Calculations on holes in ilmenite-type O3TiZn with r2SCAN + spin-orbit coupling yield a S (900 K, doping 1e+18 cm⁻³) of 867 μV/K, a S (900 K, doping 1e+19 cm⁻³) of 668 μV/K, a S (900 K, doping 1e+20 cm⁻³) of 470 μV/K and a S (900 K, doping 1e+21 cm⁻³) of 273 μV/K.
Calculations on holes in Bi2O7Ti2 [Fd-3m, No. 227] with HSE06 + spin-orbit coupling yield a S (900 K, doping 1e+18 cm⁻³) of 873 μV/K, a S (900 K, doping 1e+19 cm⁻³) of 675 μV/K, a S (900 K, doping 1e+20 cm⁻³) of 476 μV/K and a S (900 K, doping 1e+21 cm⁻³) of 276 μV/K.
With r2SCAN + spin-orbit coupling, we obtain for CB electrons in As2BaGa2O7 [R32, No. 155] a S (900 K, doping 1e+18 cm⁻³) of -754 μV/K, a S (900 K, doping 1e+19 cm⁻³) of -555 μV/K, a S (900 K, doping 1e+20 cm⁻³) of -357 μV/K and a S (900 K, doping 1e+21 cm⁻³) of -155 μV/K.
Calculations on holes in anti-PbCl2-type Cs2S with r2SCAN + spin-orbit coupling yield a S (900 K, doping 1e+18 cm⁻³) of 813 μV/K, a S (900 K, doping 1e+19 cm⁻³) of 615 μV/K, a S (900 K, doping 1e+20 cm⁻³) of 417 μV/K and a S (900 K, doping 1e+21 cm⁻³) of 221 μV/K.
With HSE06 + spin-orbit coupling, we obtain for electrons in La2Zr2O7 [Cmc21] a S (900 K, doping 1e+18 cm⁻³) of -661 μV/K, a S (900 K, doping 1e+19 cm⁻³) of -463 μV/K, a S (900 K, doping 1e+20 cm⁻³) of -265 μV/K and a S (900 K, doping 1e+21 cm⁻³) of -77 μV/K.
Calculations on CB electrons in GeIn4S4 [Pa-3, No. 205] with r2SCAN + spin-orbit coupling yield a S (900 K, doping 1e+18 cm⁻³) of -414 μV/K, a S (900 K, doping 1e+19 cm⁻³) of -224 μV/K and a S (900 K, doping 1e+20 cm⁻³) of -81 μV/K.
With r2SCAN + spin-orbit coupling, we obtain for holes in Cu2S4SnZn [P-42c, No. 112] (remark: The undoped crystal's own electrons and holes change the coefficient by 10 μV/K or more up to 10¹⁸ per cm³ at 600 K and up to 10¹⁹ at 900 K, and the second set's often at heavier doping and lower temperature too. Those values, of which some even have their sign reversed, hang on the gap, and on giving electrons and holes the same relaxation time. r2SCAN usually makes a gap too narrow. HSE06 gives these bands a gap of 1.28 eV) a S (900 K, doping 1e+18 cm⁻³) of -137 μV/K, a S (900 K, doping 1e+19 cm⁻³) of 235 μV/K, a S (900 K, doping 1e+20 cm⁻³) of 344 μV/K and a S (900 K, doping 1e+21 cm⁻³) of 164 μV/K.
With r2SCAN + spin-orbit coupling, we obtain for holes in AgBaP [P6_3/mmc, No. 194] (remark: The undoped crystal's own electrons and holes change the coefficient by 10 μV/K or more up to 10¹⁸ per cm³ at 600 K and up to 10¹⁹ at 900 K, and the second set's often at heavier doping and lower temperature too. Those values hang on the gap, and on giving electrons and holes the same relaxation time. r2SCAN usually makes a gap too narrow. HSE06 gives these bands a gap of 0.74 eV) a S (900 K, doping 1e+18 cm⁻³) of 130 μV/K, a S (900 K, doping 1e+19 cm⁻³) of 228 μV/K and a S (900 K, doping 1e+20 cm⁻³) of 162 μV/K.